Calculated properties

MACE-MPA-0 (machine-learned potential) gives ordered Hf₀.₇₅Zr₀.₂₅S₂ (No. 71) a volume of the conventional unit cell of 543.0 Å³ and a number of atoms in the cell of 24. GGA-PBEsol gives BrFIn₂ (No. 123) a cell volume (Z = 1) of 115.7 Å³. GGA-PBEsol predicts that Ge₂Si₃Sn (No. 156) has a unit-cell volume (12 atoms) of 277.9 Å³ and a volume per atom of 23.16 Å³. PET-OMAD-S (machine-learned potential) gives In6AlN7 (I-4m2) a cell volume (Z = 2) of 411.7 Å³ and a volume per atom of 14.70 Å³. SevenNet-0 (machine-learned potential) predicts that FeAlGa (Fdd2) has a cell volume V of 311.7 Å³, a number of atoms in the cell of 24 and a volume per atom of 12.99 Å³. GGA-PBEsol gives CuFeIrZn (No. 216) a cell volume (16 atoms) of 203.0 Å³ and a volume per atom of 12.68 Å³. r²SCAN gives MgO₃Zn₂ (No. 44) a unit cell volume of 142.0 Å³ and a number of atoms in the cell of 12. GGA-PBE gives Ga2ScAlO6 (Cm) a cell volume V (Z = 2) of 223.4 Å³. r²SCAN predicts that B₂BaH₂O₅ (No. 13) has a unit cell volume (Z = 6) of 592.8 Å³. PBE+D3(BJ) gives WMoS4 (P-6m2) a unit cell volume of 104.2 Å³, a number of atoms in the cell of 6 and a volume per atom of 17.37 Å³. r²SCAN predicts that Ca₅O₁₂P₃ (No. 176) has a cell volume V of 530.4 Å³ and a number of atoms in the cell of 40. r²SCAN predicts that Al₅C₃N (No. 194) has a conventional cell volume (18 atoms) of 199.1 Å³. GGA-PBEsol predicts that Ba2CrNbS4O2 (I4/mmm) (remark: not the ground state) has a conventional cell volume of 371.8 Å³ and a number of atoms in the cell of 20. PBE+SOC predicts that BaCu (No. 221) has a conventional cell volume of 61.60 Å³ and a number of atoms in the cell of 2. r2SCAN+U gives Br₂Cl₂FeNi (No. 74) a unit cell volume (Z = 4) of 563.3 Å³. GGA-PBEsol predicts that GeMn₈ (No. 139) has a volume of the unit cell of 193.0 Å³ and a number of atoms in the cell of 18.